According to the Bethe-Salpeter equation (on r²SCAN's bands, from G0W0's gap), BaScInWO6 in F-43m has a computed photon energy of the first bright exciton (counted from G0W0's gap) of 2.18 eV.